Computed values

Q: What does DFT-r2SCAN give for a random alloy of Y0.75Gd1.25O3 (space group Ia-3)?
A: The mean nearest neighbour distances (Y–O) is 2.29 Å and the mean nearest neighbour distances (Gd–O) is 2.32 Å.

Q: What does r²SCAN+U give for a disordered solid solution of LaVxSc1−xO3 (x = 0.5) (space group Pnma)?
A: The mean nearest neighbour distances (V–O) is 2.03 Å and the mean nearest neighbour distances (Sc–O) is 2.09 Å.

Task: estimate the DFT-r2SCAN result for a disordered solid solution of BxGa1−xP (x = 0.923) (space group F-43m).
Answer: mean nearest neighbour distances (B–P) 1.98 Å and mean nearest neighbour distances (Ga–P) 2.22 Å

Q: What does DFT-r2SCAN give for a disordered solid solution of YxSc1−xVO4 (x = 0.1) (space group I4_1/a)?
A: The mean nearest neighbour distances (Y–O) is 2.33 Å and the mean nearest neighbour distances (Sc–O) is 2.23 Å.

Q: What does r²SCAN+U give for a random alloy of Ni0.875Cr0.125O (space group Fm-3m)?
A: The mean nearest neighbour distances (Ni–O) is 2.10 Å and the mean nearest neighbour distances (Cr–O) is 2.12 Å.

Task: estimate the DFT-r2SCAN result for a disordered solid solution of Pd1−xAlx (x = 0.508) (space group Fm-3m).
Answer: mean nearest neighbour distances (Pd–Pd) 2.88 Å, mean nearest neighbour distances (Pd–Al) 2.67 Å and mean nearest neighbour distances (Al–Al) 2.85 Å

Task: estimate the DFT-r2SCAN result for a disordered solid solution of InxGa1−xN (x = 0.883) (space group P6_3mc).
Answer: mean nearest neighbour distances (In–N) 2.16 Å and mean nearest neighbour distances (Ga–N) 1.99 Å

Task: estimate the DFT-r2SCAN result for a random alloy of BeS0.492Se0.508 (space group F-43m).
Answer: mean nearest neighbour distances (Be–S) 2.13 Å and mean nearest neighbour distances (Be–Se) 2.22 Å

Task: estimate the DFT-r2SCAN result for a random alloy of AgAlS1.5Se0.5 (space group I-42d).
Answer: mean nearest neighbour distances (Ag–S) 2.57 Å, mean nearest neighbour distances (Ag–Se) 2.67 Å, mean nearest neighbour distances (Al–S) 2.26 Å and mean nearest neighbour distances (Al–Se) 2.38 Å

Task: estimate the DFT-r2SCAN result for a random alloy of GaN0.933P0.067 (space group P63mc).
Answer: mean nearest neighbour distances (Ga–N) 1.96 Å and mean nearest neighbour distances (Ga–P) 2.22 Å

Task: estimate the DFT-r2SCAN result for a disordered solid solution of CuScxGa1−xO2 (x = 0.9) (space group R-3m).
Answer: mean nearest neighbour distances (Sc–O) 2.11 Å and mean nearest neighbour distances (Ga–O) 2.01 Å